compound, case, functional, calculated min. direct gap [eV]
silicon phosphide (SiP), "ultrathin sheet, two monolayers in the same orientation, phosphorus above silicon", HSEsol, 2.671